{"compound": "a-Ge₄₁Ga₁₅Se₂₂Te₂₂", "method": "r2SCAN meta-GGA", "remark": "a learned potential made the glass", "zero-frequency dielectric constant": 22.373}
{"compound": "a-Ge₁₈Se₅₀Te₃₂", "method": "r²SCAN+rVV10", "remark": "a learned potential made the glass", "zero-frequency dielectric constant": 14.8}
{"compound": "amorphous 78HfO₂–15.2Al₂O₃–6.7Y₂O₃ (mol%)", "method": "r2SCAN meta-GGA", "remark": "a learned potential made the glass", "zero-frequency dielectric constant": 17.007}
{"compound": "amorphous 42.9Ta₂O₅–45.7ZrO₂–11.4SiO₂ (mol%)", "method": "r2SCAN meta-GGA", "remark": "a learned potential made the glass", "zero-frequency dielectric constant": 17.533}
{"compound": "a-Ge₃₃Ga₁₇Se₅₀", "method": "r2SCAN meta-GGA", "remark": "a learned potential made the glass", "zero-frequency dielectric constant": 18.537}
{"compound": "amorphous 43.9Ta₂O₅–56.1HfO₂ (mol%)", "method": "r2SCAN meta-GGA", "remark": "a learned potential made the glass", "zero-frequency dielectric constant": 16.790}
{"compound": "amorphous Si64Li19Mg17 oxide", "method": "r2SCAN meta-GGA", "remark": "a learned potential made the glass", "zero-frequency dielectric constant": 5.325}
{"compound": "amorphous 77.2SiO₂–17La₂O₃–5.8SrO (mol%)", "method": "r2SCAN meta-GGA", "remark": "a learned potential made the glass", "zero-frequency dielectric constant": 10.303}